Calculations on Zn5S3SeTe in Imm2 with GGA-PBEsol yield a unit cell volume of 428.7 Å³, a number of atoms in the cell of 20 and a volume per atom of 21.44 Å³. Calculations on Ag2Pd5Mg in I4/mmm with HISS yield a unit cell volume (16 atoms) of 252.2 Å³.